r²SCAN predicts that Li5SiN3 [Imm2] has a unit cell volume (18 atoms) of 151.4 Å³ and a volume per atom of 8.410 Å³.
r²SCAN gives Ta3W6NbMo2 [Immm] a unit cell volume of 393.8 Å³ and a number of formula units Z of 2.
GGA-PBEsol predicts that 9R-ZnS [R3m] has a unit cell volume (hexagonal axes) of 346.0 Å³ and a number of atoms in the cell of 18.
HSE gives Sn3Zn3Se5Te [P3m1] a unit cell volume of 372.6 Å³ and a number of formula units Z of 1.
MACE-MPA-0 (machine-learned potential) gives ordered K0.5Li0.5NbSe3 [R32] a unit cell volume (hexagonal axes, 30 atoms) of 752.7 Å³.
GGA-PBEsol predicts that Ba4BiAsO8 [Cmmm] has a unit cell volume (Z = 2) of 460.1 Å³.
GGA-PBE gives InGa [C2/m] a unit cell volume of 94.34 Å³ and a number of formula units Z of 2.
r²SCAN predicts that Ti5Rh [P4/mmm] has a unit cell volume (Z = 1) of 98.52 Å³ and a volume per atom of 16.42 Å³.
TPSS predicts that cubic BaZrO3 [Pm-3m] has a unit cell volume (Z = 1) of 74.79 Å³.
optB86b-vdW gives MnGeP2 [I-42d] a unit cell volume (Z = 4) of 319.4 Å³.
rev-vdW-DF2 predicts that Mg2CdZnO4 [I-42m] has a unit cell volume (16 atoms) of 208.9 Å³ and a volume per atom of 13.06 Å³.
r²SCAN gives Cs2HgSn [P6_3/mmc] a unit cell volume of 363.0 Å³ and a number of atoms in the cell of 8.
GGA-PBEsol predicts that In3AlSb4 [P2/m] has a unit cell volume of 211.7 Å³, a number of formula units Z of 1 and a volume per atom of 26.47 Å³.
r²SCAN gives BaCaPd4Si4 [P4/mmm] a unit cell volume of 585.3 Å³ and a number of formula units Z of 3.
PET-OMat-S (machine-learned potential) gives Pb3ZnSTe3 [R3m] a unit cell volume (hexagonal axes) of 908.7 Å³, a number of atoms in the cell of 24 and a volume per atom of 37.86 Å³.
r²SCAN predicts that Ti2GaN [P6_3/mmc] has a unit cell volume of 103.2 Å³, a number of atoms in the cell of 8 and a volume per atom of 12.90 Å³.